DFT results

Tl2CO3·H2O (P1, No. 1)
functional: DFT (r2SCAN)
net magnetic moment μ: 0.00 Bohr magnetons per atom

Ti3Co5Ga3 (P3m1)
functional: DFT-PBE
net magnetic moment μ: 0.00 Bohr magnetons per atom

Ag2PbBr4 (I4/mmm)
functional: DFT (r2SCAN)
net magnetic moment μ: 0.00 Bohr magnetons per atom

Li3Cu2SbO6 (Fddd)
functional: DFT (r2SCAN)
net magnetic moment μ: 0.00 Bohr magnetons per atom